| Compound | Symmetry | Case | Theory | Isomer shift against Ru metal (Ru) [mm/s] | Quadrupole coupling (Ru) [mm/s] | Field gradient Vzz (Ru) [×10²¹ V/m²] | Field gradient's asymmetry (Ru) |
|---|---|---|---|---|---|---|---|
| Y2Ru3Ge | R-3m | 99Ru Mössbauer spectrum | r2SCAN | -0.12 | 0.50 | 6.41 | 0.92 |
| Ru2AlSn | P4/mmm | 99Ru Mössbauer spectrum | r2SCAN | -0.60 | -0.05 | -0.66 | 0.00 |
| RuAu2Zn5 | I4/mmm | 99Ru Mössbauer spectrum | r2SCAN | -0.67 | -0.10 | -1.24 | 0.00 |
| YTiRuSi2 | I-4m2 | 99Ru Mössbauer spectrum | r2SCAN | -0.25 | 0.39 | 5.05 | 0.00 |